Simulation summary

formula & space group & method & result \\
\hline
MgZn2S3 & #36 & DFT (r2SCAN) & unit cell volume (Z = 4) 493.4 Å³ \\
RuIr3Si8 & Cmmm & DFT (PBEsol) & unit cell volume 363.7 Å³; number of formula units Z 2 \\
BaMnSe3 & P21/m & r²SCAN+rVV10 & unit cell volume (10 atoms) 257.9 Å³ \\
BaGe2O4 & #14 & DFT (r2SCAN) & unit cell volume 494.8 Å³; number of formula units Z 4; volume per atom 17.67 Å³ \\
Al6As4O15 & #15 & DFT (r2SCAN) & unit cell volume 1289 Å³; number of atoms in the cell 100 \\
CaIr3B & #221 & hybrid DFT (HSE06) & unit cell volume (5 atoms) 72.21 Å³; volume per atom 14.44 Å³ \\
SnAg2SbBi2 & #8 & BEEF-vdW & unit cell volume 351.0 Å³; number of formula units Z 2 \\
Ti3Pt3GeSi2 & #189 & DFT (r2SCAN) & unit cell volume 136.7 Å³; number of formula units Z 1 \\
HfScIr2 & #225 & r²SCAN+rVV10 & unit cell volume 270.6 Å³; number of formula units Z 4; volume per atom 16.91 Å³ \\
CaCoN & #131 & DFT (PBEsol) & unit cell volume (Z = 2) 85.74 Å³ \\
GaAl2P2Sb & #119 & PET-OMat-S (machine-learned potential) & unit cell volume (12 atoms) 284.8 Å³ \\
ScInS3 & #161 & BLYP & unit cell volume (hexagonal axes) 702.5 Å³; number of atoms in the cell 30 \\